r2SCAN+U+rVV10 predicts that monoclinic CuBrCl (space group Cm, no. 8) has a total magnetic moment per atom of 0.00 μ_B/atom.
r2SCAN+rVV10 gives Fm-3m Al(100) on Pnma CaH2(011), fit 3 a minimum atom–atom distance between film and substrate of 1.75 Å and an interface dipole Δ of 1.37 eV.
HSE06+D3 gives C22H12S4 (space group P-1) a calculated lowest direct band-gap energy E_dir of 2.453 eV.
r2SCAN predicts that monoclinic LiAg₃Ir₂O₆ (space group C2/m, no. 12) has a calculated E_gap with SO coupling of 0.00 eV.
r2SCAN+rVV10 predicts that monoclinic Ba₂PdP₂ (space group C2/m, no. 12) has a volume-normalized absorption cross section of a small nanosphere in water (400–700 nm) of 14 μm²/μm³ and a volume-normalized absorption cross section of a small nanosphere in water (700–1350 nm) of 8.0 μm²/μm³.
r2SCAN gives monoclinic Sc₆As₃SeS₂ (space group C2/m, no. 12) a stiffness coefficient c44 of 87.4 GPa, a stiffness coefficient c55 of 54.8 GPa, a stiffness coefficient c66 of 52.2 GPa, a stiffness coefficient c15 of 16.9 GPa, a stiffness coefficient c25 of -8.1 GPa and a stiffness coefficient c35 of -6.0 GPa.
r2SCAN with HSE06 band edges gives interstitial Pb (Pbᵢ) in tetragonal lead titanate (space group P4mm, no. 99) (under the most favorable growth conditions for the defect) (remark: further charges may be stable) a formation energy (EF = Eg/2) of 4.78 eV.
r2SCAN predicts that trigonal FrK₂Yb(PO₄)₂ (space group P3̄m1, no. 164) has a me* (∥ ab) of 19 m0.
HSE12 predicts that an isolated sheet of PbAt₂ (180°-twisted bilayer with At directly above non-interfacial At) has a calculated bandgap energy of 2.71 eV.
HSE06 gives tetragonal CaCu₂P (space group I4̄m2, no. 119) a softest optical mode frequency at q = 0 (negative if unstable) of 95.91 1/cm.
r2SCAN+rVV10 and r2SCAN predicts that orthorhombic In₅As₃S₃ (space group Pmm2, no. 25) has a wavenumber of the most intense infrared band of 247 1/cm, an IR intensity of the most intense mode of 503 km/mol, a total infrared intensity of 3205 km/mol and a largest ωLO among the polar modes of 378 1/cm.
HSE06 + SOC predicts that the AlSb0.3125P0.6875/Ga0.5Al0.5As heterojunction, pseudomorphic on Ga0.5Al0.5As(001) has a CBO (Ga0.5Al0.5As − AlSb0.3125P0.6875) of 0.399 eV, a VBO (AlSb0.3125P0.6875 − Ga0.5Al0.5As) of 0.116 eV, a calculated Eg(AlP₀.₆₈₇₅Sb₀.₃₁₂₅) of 1.440 eV and a calculated Eg(Al₀.₅Ga₀.₅As) of 1.955 eV.
r2SCAN with HSE06 band edges predicts that interstitial O (Oᵢ) in K2NiF4-type Sr₂HfO₄ (under the most favorable growth conditions for the defect) (remark: further charges may be stable; The perfect crystal gains by a distortion that a defect or a carrier set off in another calculation, so it is probably unstable at 0 K, and these numbers are for the undistorted form) has a defect formation energy of the -1 charge state for EF at the valence band edge of 3.45 eV and a defect formation energy of the -2 charge state for EF at the valence band edge of 5.73 eV.
PBEsol, with HSE06's band energies gives rhombohedral CdGaAsS (space group R3m, no. 160) an acoustic-phonon contribution to the hole resistivity, to the nearest 5% of 0.00 %, a hole momentum relaxation time of 60 fs, a μp ∥ c (uniaxial crystal) of 59 cm² V⁻¹ s⁻¹, a hole mobility along the highest-mobility axis (full matrix elements) of 450 cm² V⁻¹ s⁻¹, a hole density-of-states effective mass (HSE06 bands) of 0.37 m0 and a weighted hole mobility μ(m*_DOS/me)^(3/2) of 73 cm² V⁻¹ s⁻¹.
r2SCAN predicts that tetragonal CrIr₂Ni₉ (space group P4/mmm, no. 123) (fixed CrFe₂Ni₉ cell) has a mean NN distance of 2.479 Å and an average Ir-site bond length (12 nearest neighbors) of 2.500 Å.
HSE06 gives Cu2In2Te3S (space group C2) (+2.4% uniaxial strain along [001]) a mean atomic volume of 28.2 Å3/atom.
mBEEF predicts that monoclinic Ta₂SnO₆ (010) (space group C2/m, no. 12) (5.8 Å slab) has a VBM depth below vacuum of 6.28 eV.
r2SCAN predicts that InNbO4 (space group Pnc2) (at 300 K) has a median heat-carrier MFP of 42 nm, a median group velocity vg of the heat carriers of 3.0 km s⁻¹ and a median relaxation time τ of the heat carriers of 12 ps.
r2SCAN+rVV10 predicts that monoclinic Ba₂In₂As₂P (space group C2/m, no. 12) has a mean atomic volume of 30.6 Å3/atom.
r2SCAN predicts that the (001) surface of Sr4Pd5P5 (space group Cmcm) (ending in Pd4P5 over Sr4Pd) has a workfunction of 5.23 eV.
r2SCAN gives orthorhombic CsLiCdP₂O₇ (110) (space group Pmc2₁, no. 26) (top layer 2 Cs, then O, from the bulk band edges) a surface electron affinity χ of 1.61 eV.
r2SCAN gives trigonal ScHf₃Sn₂C₂ (space group P3m1, no. 156) a Sc 3d projected DOS at the Fermi level (states/eV per Sc atom) of 0.41, a Hf 5d projected DOS at the Fermi level (states/eV per Hf atom) of 0.50, a Sn 5s projected DOS at the Fermi level (states/eV per Sn atom) of 0.022, a Sn 5p projected DOS at the Fermi level (states/eV per Sn atom) of 0.21 and a C 2p projected DOS at the Fermi level (states/eV per C atom) of 0.057.
r2SCAN gives NbSb (space group Cmcm) an E_f of -0.29 eV/atom.
r2SCAN+rVV10 gives tetragonal CoCrS₂ (space group P4̄m2, no. 115) an average on-site IFC (Co) of 146 N/m, an average on-site IFC (Cr) of 219 N/m and an average on-site IFC (S) of 148 N/m.